First-principles data

With r²SCAN, we obtain for Au3Sb4Tm3 (No. 220) (remark: signs depend on the cell's orientation) a piezoelectric strain coefficient (d14) of -24.0 pC/N.